Calculated properties

TiCu2Ge in P4/mmm, neutral Ti vacancy, 32-atom cell, from the pure elements by r2SCAN → formation energy 2.55 eV
Ca₂PdGa₃ in Cm, V_Pd⁰, Pd-rich regime by r2SCAN → formation energy 2.09 eV
Sr4Nb2O9 in P63/m, neutral Nb vacancy, Nb-rich by r2SCAN → formation energy 13.75 eV
Sc₄AuSe₃ in P2/c, Se_Sc⁰ (next to 1 Au and 5 Se), 32 atoms per supercell, pure elements as reference by PET-OMat-S (machine-learned potential) → formation energy 1.58 eV
In₃AlAs₂Sb₂ in Amm2, Sb_Al⁰, 32 atoms per supercell, pure elements as reference by SevenNet-l3i5 (machine-learned potential) → formation energy 1.33 eV
Mg₂CdZn₅O₈ in P3m1, Zn_Mg⁰ (site 1 of 2), 48 atoms per supercell, pure elements as reference by r2SCAN+D3(BJ)+SOC (remark: doubtful: it includes the strain energy of another functional's geometry) → formation energy 2.50 eV
Y₅ScN₆ in C2/m, V_Sc⁰, Sc-rich regime by r2SCAN → formation energy 8.78 eV
Cd₄ZnSeTe₄ in I-4m2, Cd_Te⁰ (next to 2 Cd and 2 Zn), 30 atoms per supercell, pure elements as reference by r2SCAN → formation energy 3.37 eV
MnGaAl in P4₂/mmc, Ga_Mn⁰, 24 atoms per supercell, pure elements as reference by r2SCAN → formation energy 1.36 eV
BaSr2CrF8 in P-1, neutral Cu interstitial, 36-atom cell, from the pure elements by PBEsol → formation energy 2.88 eV
LaCu₃Ni₄O₁₂ in Im-3, V_O⁰, O-rich regime by r2SCAN → formation energy 1.86 eV
Zr₆AgIn in Pm-3, V_In⁰, 32 atoms per supercell, pure elements as reference by HSE06 (remark: doubtful: it includes the strain energy of another functional's geometry) → formation energy 4.08 eV
La₄O₄Se₂S in Amm2, V_Se⁰, Se-rich regime by r2SCAN → formation energy 0.71 eV
AgAu₉In₂ in P4/mmm, V_Au⁰, 2e (0, 0.5, 0.5), Au-rich environment by r2SCAN → formation energy -0.02 eV
Cd₄ZnS₄Te in Cm, V_Cd⁰ (site 1 of 4), 30 atoms per supercell, pure elements as reference by LDA (remark: doubtful: it includes the strain energy of another functional's geometry) → formation energy 2.90 eV
Hf7TiC8 in C2/m, neutral C vacancy (site 3 of 3), 32-atom cell, from the pure elements by r2SCAN → formation energy 1.66 eV